r2SCAN+rVV10 run on amorphous Hf67Ti27Zn6 oxide (remark: a learned potential made the glass) finished: mean Born effective charge (BEC) on hafnium atoms = 5.12 e, mean Born effective charge (BEC) on oxygen atoms = -2.50 e, mean Born effective charge (BEC) on titanium atoms = 4.78 e, mean Born effective charge (BEC) on zinc atoms = 2.32 e